Simulation summary

Formula & Space group & Method & Intraband plasma frequency [eV] & rms band velocity at the Fermi level [×10⁵ m/s] & ρ·λ [×10⁻¹⁶ Ω m²] & ħω_p,min [eV] & Drude plasma energy (maximum over directions) [eV] & Resistivity × MFP along the best axis [×10⁻¹⁶ Ω m²] \\
\hline
Nb$_{2}$Ru$_{5}$Ir & Pbam, no. 55 & r2SCAN & 6.25 & 4.70 & 6.54 & 5.99 & 6.57 & 5.94 \\